Simulation summary

With r²SCAN, we obtain for AcAu (Pm-3m) a cell volume of 59.28 Å³ and a number of atoms in the cell of 2.